At the r2SCAN+rVV10 level, zirconium barium oxynitride glass (Ba/(Zr+Ba) = 0.15, N/(N+O) = 0.2) (remark: a learned potential made the glass) shows a harmonic heat capacity (100 K) of 0.173 J/(g K), a harmonic heat capacity (150 K) of 0.263 J/(g K), a harmonic heat capacity (200 K) of 0.331 J/(g K), a harmonic heat capacity (250 K) of 0.381 J/(g K), a harmonic heat capacity (300 K) of 0.416 J/(g K) and a harmonic heat capacity (400 K) of 0.460 J/(g K).

According to r2SCAN+rVV10, La₀.₇₃Y₀.₁₈Ba₀.₀₉O₁.₄₅ glass (remark: a learned potential made the glass) has a harmonic heat capacity (100 K) of 0.181 J/(g K), a harmonic heat capacity (150 K) of 0.252 J/(g K), a harmonic heat capacity (200 K) of 0.297 J/(g K), a harmonic heat capacity (250 K) of 0.326 J/(g K), a harmonic heat capacity (300 K) of 0.345 J/(g K) and a harmonic heat capacity (400 K) of 0.366 J/(g K).

According to r2SCAN+rVV10, amorphous Zn60In30W10 oxide (remark: a learned potential made the glass) has a harmonic heat capacity (500 K) of 0.469 J/(g K) and a harmonic heat capacity (600 K) of 0.482 J/(g K).

At the r2SCAN+rVV10 level, silicon calcium oxynitride glass (Ca/(Si+Ca) = 0.13, N/(N+O) = 0.43) (remark: a learned potential made the glass) shows a harmonic heat capacity (100 K) of 0.223 J/(g K), a harmonic heat capacity (150 K) of 0.372 J/(g K), a harmonic heat capacity (200 K) of 0.503 J/(g K), a harmonic heat capacity (250 K) of 0.615 J/(g K), a harmonic heat capacity (300 K) of 0.708 J/(g K) and a harmonic heat capacity (400 K) of 0.849 J/(g K).